DFT results

Na2AgCaBr5 [Cmc21] | r²SCAN+rVV10 | effective mass of electrons along the crystallographic c axis 0.36 m0 | electron m* (∥ a) 0.37 m0 | electron effective mass along [010] 0.38 m0
tychite (Na6Mg2(CO3)4(SO4)) | r²SCAN shifted to the HSE06 gap | zero-frequency electronic refractive index 1.53 | electronic contribution to the dielectric constant 2.33 | index of refraction at 589 nm 1.54 | V_d 73 | threshold energy for direct absorption of 1 per micrometer 7.29 eV | computed absorption threshold measured from the band-gap energy 0.71 eV [measured: refractive index 1.5 (tychite, at 589 nm, mean index)]
tellurium trioxide (TeO3) [P6322, no. 182] | r2SCAN meta-GGA | B/G ratio 1.36 | longitudinal elastic wave velocity (v_l) 6.92 km s⁻¹ | transverse wave speed c_T 4.21 km s⁻¹ | mean sound speed 4.65 km s⁻¹ | Θ_D 624 K | minimum lattice thermal conductivity κ_min 1.7 W/m·K
HfPd8Ga2 [C2/m] | r2SCAN meta-GGA | ΔH_f -0.6 eV/atom
pentasulfur hexanitride (N6S5) [C2/c, no. 15] | HSE06 hybrid DFT | computed bandgap 3.1 eV
sodium scandium telluride NaScTe2 [R-3m, no. 166] | r²SCAN shifted to the HSE06 gap + SOC | zero-frequency electronic refractive index 2.77 | electronic contribution to the dielectric constant 7.66 | index of refraction at 589 nm 3.39 | zero-frequency electronic birefringence Δn(0) 0.294 | birefringence at 589 nm 0.716 | threshold energy for direct absorption of 1 per micrometer 1.84 eV
LiAcMo6Se6S2 [P-1, no. 2] | r²SCAN+rVV10 | ΔH_f -1.0 eV/atom
ordered Mg0.8Zn0.2Se [Cmc21, no. 36], temperature: 300, mass of: Zn, mass: 24.3 | Boltzmann equation in r²SCAN+rVV10, with Zn's mass set to 24.3 | relative coherence contribution to the lattice thermal conductivity at room temperature (BTE, r2SCAN, one element's mass changed) 2.36 % | Γ_4ph/Γ_total of heat-carrying phonons at room temperature (r2SCAN, BTE, mass of one element changed) 16.9 % | Λ_50 at room temperature (phonon BTE, r2SCAN, mass of one element changed) 89.5 nm | lattice thermal conductivity along the a axis at room temperature from the Boltzmann transport equation in r2SCAN with the atomic mass of one element changed 11.97 W/m·K | κ_L along b at room temperature (r2SCAN, phonon BTE, modified mass for one element) 13.74 W/m·K | κ_ph ∥ c (300 K, phonon BTE, DFT-r2SCAN, modified mass for one element) 16.16 W/m·K
calcium ruthenium germanide CaRu4Ge6 [I-42m, no. 121] | r2SCAN meta-GGA | solar energy absorption of an opaque layer 54 % | visible light transmission (VLT) through a 10 nm film 28 % | width of the hyperbolic frequency range 0.00 eV | ⟨ε_2^inter⟩ (800–2500 nm) 23
cesium strontium chromium oxide CsSrCrO4 [P21/m, no. 11] | r²SCAN+U shifted to the HSE06 gap | computed absorption threshold measured from the band-gap energy 0.27 eV | threshold energy for direct absorption of 10 per micrometer 5.10 eV | direct absorption coefficient at 589 nm 0.00 per μm | ideal PCE at 0.5 μm absorber thickness (direct transitions only) 5.7 %
Pm-3m MgAg(110) on P63/mmc AgCoO2(10-14) | r²SCAN+rVV10 (remark: this method failed a lab check: work of separation) | interface separation energy 2.77 J m⁻²
Li3Y2NpS6 [C2/m] | r2SCAN meta-GGA | mean atomic volume 21 Å³/atom